DFT results

crystal, space group, theory, remark, result
Mg2Zn2STe3, Pmm2, PBEsol+D3(BJ), -, cell volume V 221.3 Å³; number of formula units Z 1
AlMnAg₂S₄, "I4̄, #82", r²SCAN, -, cell volume V (Z = 2) 344.3 Å³
HfWC, P3m1, PET-OMat-S (machine-learned potential), -, cell volume V (Z = 1) 42.41 Å³; volume per atom 14.14 Å³
Mn₈Si, "I4/mmm, #139", vdW-DF2, -, cell volume V (Z = 2) 206.0 Å³
MoSnS₄, "Cm, #8", rev-vdW-DF2, -, cell volume V 243.2 Å³; number of atoms in the cell 12
ZnYLiP₂, "Pmmm, #47", PET-OMAD-S (machine-learned potential), -, cell volume V (Z = 1) 81.08 Å³
GaInN₂, "P4/mmm, #123", LAK, -, cell volume V 45.98 Å³; number of atoms in the cell 4; volume per atom 11.49 Å³
SnCo₂Fe₈Si, "I4/mmm, #139", PET-OMat-S (machine-learned potential), -, cell volume V 288.6 Å³; number of formula units Z 2
Ga₄HgP₄Se, "R3m, #160", r²SCAN, -, cell volume V (hexagonal axes) 651.3 Å³; number of atoms in the cell 30
TaPb₂CeO₆, "R3, #146", PBE, doubtful, "cell volume V (hexagonal axes, Z = 3) 492.4 Å³"
SnZnSbAs, "Cc, #9", r2SCAN+rVV10, -, cell volume V (16 atoms) 445.8 Å³
ReK₃S₄, "Cmc2₁, #36", r2SCAN+rVV10, -, cell volume V (Z = 4) 883.2 Å³
HfC, P63/mmc, PET-MAD-S 1.6 (machine-learned potential), -, cell volume V 59.68 Å³; number of atoms in the cell 4
CdZn4Se4S, Imm2, r²SCAN, -, cell volume V (20 atoms) 463.6 Å³
Al₂ZnGeO₆, "I4/m, #87", MACE-MPA-0 (machine-learned potential), -, cell volume V 230.3 Å³; number of formula units Z 2
alpha-cristobalite silicon(IV) oxide, "P4₁2₁2, #92", SevenNet-l3i5 (machine-learned potential), -, cell volume V (12 atoms) 184.9 Å³